Computed values

crystal  symmetry  method  bulk modulus B [GPa]
Co2Ni4Pd3  C2/m  DFT (r2SCAN)  199
Ca2Pt7AlP3  I-4m2  DFT (r2SCAN)  167